DFT results

At the DFT-PBEsol level, the (010) facet of ordered Mg0.2Cd0.2Zn0.6Te [Cm, No. 8] (4.4 Å film) shows a surface ionization energy of 5.5 eV.
According to DFT-r2SCAN, the (110) facet of Ba2YNbO6 (barium yttrium niobate) [Fm-3m, No. 225] (outermost layer 2 O, subsurface Ba2YNbO2, from the bulk band edges) has a surface ionization energy of 5.9 eV.